HSEsol run on WPtNi6 in P4/mmm finished: cell volume V (Z = 1) = 90.65 Å³
r2SCAN meta-GGA run on In4AlP4As in Imm2 finished: unit cell volume = 502.1 Å³, number of formula units Z = 2
r²SCAN+rVV10 run on C14H13O5P in P-1 finished: unit cell volume = 629.0 Å³, number of formula units Z = 2
BEEF-vdW run on TaW2Ru2 in I4/mmm finished: conventional cell volume = 160.3 Å³, number of atoms in the cell = 10
r2SCAN meta-GGA run on HgMoO4 in C2/c finished: conventional cell volume (24 atoms) = 330.7 Å³
DFT (PBEsol) run on YGe2 in Cmmm finished: unit cell volume = 494.6 Å³, number of formula units Z = 8
r2SCAN meta-GGA run on Rb2SnP2 in Ibam finished: unit cell volume = 685.0 Å³, number of atoms in the cell = 20
r2SCAN meta-GGA run on Ca2PtAu in P21/m finished: volume of the conventional unit cell = 191.1 Å³, number of atoms in the cell = 8, volume per atom = 23.89 Å³
r²SCAN+U run on Mo3O5 in C2/m finished: cell volume = 407.7 Å³, number of atoms in the cell = 32
PET-OMat-S (machine-learned potential) run on Y2ZnSnO6 in C2/m finished: conventional cell volume (20 atoms) = 258.9 Å³
HSE06 hybrid DFT run on CaCu3O4 in Pm-3n finished: volume of the unit cell = 172.0 Å³, number of atoms in the cell = 16
DFT (PBEsol) run on SrMgAg2Zn2 in P-3m1 finished: volume of the unit cell = 126.4 Å³, number of atoms in the cell = 6, volume per atom = 21.07 Å³
r2SCAN meta-GGA run on NaFeSn2O6 in C2/c (remark: not the ground state) finished: cell volume V = 553.6 Å³, number of formula units Z = 4
r²SCAN+rVV10 run on Tl3GaTe4 in I-42m finished: unit-cell volume = 511.2 Å³, number of atoms in the cell = 16
r2SCAN meta-GGA run on ZrTi4Ru in C2/m finished: cell volume (12 atoms) = 206.8 Å³, volume per atom = 17.23 Å³
optB86b-vdW run on HfNI in Pmmn finished: conventional cell volume = 143.0 Å³, number of formula units Z = 2
r²SCAN+D3(BJ) run on γ-gallium selenide in R3m finished: volume of the conventional unit cell (hexagonal axes) = 294.1 Å³, number of formula units Z = 6, volume per atom = 24.51 Å³
r2SCAN meta-GGA run on V4Mo3Ir in P4/mmm finished: conventional cell volume (8 atoms) = 113.7 Å³
r2SCAN meta-GGA run on KSnSb in P3m1 finished: unit-cell volume (Z = 1) = 110.7 Å³
r²SCAN+D4 run on AcSb2S in Cmcm finished: conventional cell volume = 472.8 Å³, number of formula units Z = 4
DFT (PBEsol) run on cesium triiodide in R-3m finished: volume of the conventional unit cell (hexagonal axes, 12 atoms) = 860.3 Å³
DFT (PBEsol) run on HfMn3Fe3Ge6 in P2 finished: unit-cell volume = 171.9 Å³, number of atoms in the cell = 13
r2SCAN meta-GGA run on Y2MoN3 in C2/m finished: volume of the unit cell = 324.7 Å³, number of atoms in the cell = 24
DFT (PBEsol) run on CsCl-type MgLa finished: unit cell volume (Z = 1) = 59.59 Å³
HSE06+D3 run on Hg2CdTe3 in Cc finished: cell volume V = 802.8 Å³, number of atoms in the cell = 24
r²SCAN+D3(BJ)-ATM run on InAlS3 in Cmc21 finished: volume of the unit cell = 446.8 Å³, number of formula units Z = 4
DFT-LDA run on TiSi3C4 in P3m1 finished: unit cell volume = 85.78 Å³, number of formula units Z = 1
r²SCAN+rVV10 run on C7H11ClN2O2S in P-1 finished: unit cell volume (48 atoms) = 470.9 Å³
PET-OMat-S (machine-learned potential) run on A15 V3As in Pm-3n finished: volume of the conventional unit cell = 105.9 Å³, number of formula units Z = 2
r2SCAN meta-GGA run on Mn14CoGe in Pm-3m finished: unit-cell volume = 230.7 Å³, number of atoms in the cell = 16
r²SCAN+rVV10 run on AgTeBr in P21/m finished: volume of the conventional unit cell = 172.6 Å³, number of atoms in the cell = 6
vdW-DF2 run on IrCu8 in I4/mmm finished: cell volume V = 240.9 Å³, number of atoms in the cell = 18